Formula & Symmetry & Functional & Result & observed \\
\hline
CrMg$_{14}$CaO$_{16}$ & Pmmm & r²SCAN with spin–orbit coupling & MAE/V 0.090 MJ/m³; magneto-crystalline anisotropy energy E$_{MCA}$ 0.18 meV per magnetic atom; spin magnetisation 0.15 T & - \\
NiRhPd & Cm & r²SCAN with spin–orbit coupling & MAE/V 1.92 MJ/m³; magneto-crystalline anisotropy energy E$_{MCA}$ 0.24 meV per magnetic atom; μ₀H_K 7.7 T; magnetic hardness parameter κ 2.49; upper bound on (BH)_max 77 kJ/m³; spin magnetisation 0.62 T & - \\
FeCrGe & P$\bar{3}$m1 & r²SCAN with spin–orbit coupling & MAE/V 0.82 MJ/m³; magneto-crystalline anisotropy energy E$_{MCA}$ 0.099 meV per magnetic atom; μ₀H_K 6.7 T; magnetic hardness parameter κ 3.30; upper bound on (BH)_max 19 kJ/m³; spin magnetisation 0.31 T & - \\
lithium vanadium oxyfluoride & C2/m & r²SCAN with spin–orbit coupling & MAE/V 0.20 MJ/m³; magneto-crystalline anisotropy energy E$_{MCA}$ 0.066 meV per magnetic atom & - \\
Cr$_{3}$V & Cmcm & r²SCAN with spin–orbit coupling & MAE/V 0.058 MJ/m³; magneto-crystalline anisotropy energy E$_{MCA}$ 0.0047 meV per magnetic atom; spin magnetisation 0.12 T & - \\
Fe2C & Pnnm & r²SCAN with spin–orbit coupling & MAE/V 1.45 MJ/m³; magneto-crystalline anisotropy energy E$_{MCA}$ 0.13 meV per magnetic atom; μ₀H_K 2.3 T; magnetic hardness parameter κ 0.86; upper bound on (BH)_max 494 kJ/m³; spin magnetisation 1.58 T & Fe2C (ε): saturation moment per atom = 1.15 μB \\
iron(III) bromide & R$\bar{3}$ & r²SCAN with spin–orbit coupling & MAE/V -0.12 MJ/m³; magneto-crystalline anisotropy energy E$_{MCA}$ -0.084 meV per magnetic atom & - \\
Ni$_{2}$Fe$_{2}$W & C2/m & r²SCAN with spin–orbit coupling & MAE/V 2.48 MJ/m³; magneto-crystalline anisotropy energy E$_{MCA}$ 0.46 meV per magnetic atom; μ₀H_K 6.1 T; magnetic hardness parameter κ 1.74; upper bound on (BH)_max 205 kJ/m³; spin magnetisation 1.01 T & - \\
MnLaSi$_{2}$ & Cmcm & r²SCAN with spin–orbit coupling & MAE/V 0.49 MJ/m³; magneto-crystalline anisotropy energy E$_{MCA}$ 0.24 meV per magnetic atom & - \\
TlSnVI6 & P312 & r²SCAN with spin–orbit coupling & MAE/V 1.26 MJ/m³; magneto-crystalline anisotropy energy E$_{MCA}$ 2.8 meV per magnetic atom & - \\
Ti$_{3}$MnCu$_{2}$S$_{8}$ & R$\bar{3}$m & r²SCAN with spin–orbit coupling & MAE/V 0.050 MJ/m³; magneto-crystalline anisotropy energy E$_{MCA}$ 0.079 meV per magnetic atom; μ₀H_K 0.57 T; magnetic hardness parameter κ 1.13; upper bound on (BH)_max 10 kJ/m³; spin magnetisation 0.22 T & - \\
HfCoRuSn & F-43m & r²SCAN with spin–orbit coupling & MAE/V -0.63 MJ/m³; magneto-crystalline anisotropy energy E$_{MCA}$ -0.25 meV per magnetic atom & - \\
GaPtFeTi & F$\bar{4}$3m & r²SCAN with spin–orbit coupling & MAE/V -2.73 MJ/m³; magneto-crystalline anisotropy energy E$_{MCA}$ -0.95 meV per magnetic atom & - \\
NiCoBaP$_{2}$ & I$\bar{4}$m2 & r²SCAN with spin–orbit coupling & MAE/V 0.11 MJ/m³; magneto-crystalline anisotropy energy E$_{MCA}$ 0.064 meV per magnetic atom & - \\
Al$_{2}$Fe$_{2}$LaB & P4/mmm & r²SCAN with spin–orbit coupling & MAE/V 0.62 MJ/m³ & - \\
RuFeV$_{6}$ & Cmmm & r²SCAN with spin–orbit coupling & MAE/V 0.0076 MJ/m³; magneto-crystalline anisotropy energy E$_{MCA}$ 0.0049 meV per magnetic atom & - \\